{"compound": "CdHgZn5S7", "space_group": "R3m", "method": "r2SCAN", "electron effective mass m* [m₀]": 0.18}
{"compound": "ordered CsRbAuAs₀.₅P₀.₅", "space_group": "Pm", "method": "EV93", "remark": "doubtful", "electron effective mass m* [m₀]": 0.50}
{"compound": "Rb₂CaF₄", "space_group": "I4/mmm", "method": "r2SCAN", "electron effective mass m* [m₀]": 0.53}
{"compound": "Li₅HCl₄", "space_group": "I4/mmm", "method": "r2SCAN", "electron effective mass m* [m₀]": 0.93}